DFT results

With r²SCAN+rVV10, we obtain for Mn2PdTe4 (space group Fd-3m) a Drude plasma energy ħΩ_p of 3.23 eV, a Fermi velocity vF (rms) of 5.11 ×10⁵ m/s, a ρλ of 26.9 ×10⁻¹⁶ Ω m² and a transport spin polarisation of 38 %.
Calculations on Ca8Mg2Pt (space group C2/m) with DFT-r2SCAN yield a Drude plasma energy ħΩ_p of 2.95 eV, a Fermi velocity vF (rms) of 3.33 ×10⁵ m/s, a ρλ of 20.9 ×10⁻¹⁶ Ω m², a lowest plasma frequency ωp of 2.87 eV, a maximum plasma frequency of 2.99 eV and a ρλ along the most favorable axis of 19.5 ×10⁻¹⁶ Ω m².